According to DFT (r2SCAN), ErNiGa in Pnma has a formation energy relative to the convex hull of 0.0 meV per atom, a DOS at EF of 0.55 per eV per atom, a bare electronic specific heat coefficient γ of 3.87 mJ/(mol K²) and a density ρ of 9.51 g/cm^3.

According to DFT (r2SCAN), intermetallic Hf2Ni9Ga in P4/mmm has a formation energy relative to the convex hull of 10 meV per atom, a cohesive energy of 5.20 eV per atom, a DOS at EF of 0.39 per eV per atom, a bare electronic specific heat coefficient γ of 11.0 mJ/(mol K²), a density ρ of 10.95 g/cm^3 and a formation enthalpy with spin-orbit coupling of -0.421 eV per atom.

At the DFT (r2SCAN) level, intermetallic Ca3Pd4Ga4 in I-43m shows a formation energy relative to the convex hull of 27 meV per atom, a cohesive energy of 3.84 eV per atom, a DOS at EF of 0.24 per eV per atom, a bare electronic specific heat coefficient γ of 6.4 mJ/(mol K²) and a density ρ of 6.00 g/cm^3.

According to DFT (r2SCAN), intermetallic TaCo4Ga3 in I4/mmm has a formation energy relative to the convex hull of 15 meV per atom, a cohesive energy of 4.69 eV per atom, a DOS at EF of 0.27 per eV per atom, a bare electronic specific heat coefficient γ of 5.12 mJ/(mol K²), a density ρ of 10.56 g/cm^3 and a formation enthalpy with spin-orbit coupling of -0.266 eV per atom.

According to DFT (r2SCAN), intermetallic Mg2CuAu8 in Immm has a formation energy relative to the convex hull of 51 meV per atom, a cohesive energy of 3.41 eV per atom, a DOS at EF of 0.28 per eV per atom, a bare electronic specific heat coefficient γ of 7.3 mJ/(mol K²), a density ρ of 14.67 g/cm^3 and a formation enthalpy with spin-orbit coupling of -0.264 eV per atom.

At the DFT (r2SCAN) level, intermetallic Ti5Pd4Cu in Pmmm shows a formation energy relative to the convex hull of 49 meV per atom, a cohesive energy of 4.82 eV per atom, a DOS at EF of 0.78 per eV per atom, a bare electronic specific heat coefficient γ of 18.5 mJ/(mol K²) and a density ρ of 7.98 g/cm^3.

According to DFT (r2SCAN), PtCuSi (platinum copper silicide) in Pnma has a formation energy relative to the convex hull of 70 meV per atom, a cohesive energy of 5.14 eV per atom, a DOS at EF of 0.28 per eV per atom, a bare electronic specific heat coefficient γ of 1.95 mJ/(mol K²), a density ρ of 11.05 g/cm^3 and a formation enthalpy with spin-orbit coupling of -0.379 eV per atom.

At the DFT (r2SCAN) level, La2ScHfAs4 (lanthanum scandium hafnium arsenide) in P2/m shows a formation energy relative to the convex hull of 27 meV per atom, a cohesive energy of 5.30 eV per atom, a DOS at EF of 0.24 per eV per atom, a bare electronic specific heat coefficient γ of 4.48 mJ/(mol K²), a density ρ of 6.83 g/cm^3 and a formation enthalpy with spin-orbit coupling of -1.584 eV per atom.